- Al5 As2 P3 (R3m, no. 160): PET-OMAD-S+D3(BJ) (machine-learned potential) unit-cell volume (hexagonal axes) 625.3 Å³, number of formula units Z 3, volume per atom 20.84 Å³